1. wolframite-type MnMoO4 [P2/c]: Boltzmann equation in the hybrid HSE06 mean fractional phonon linewidth ⟨Γ/ω⟩ at T = 300 K from HSE06 3.4 %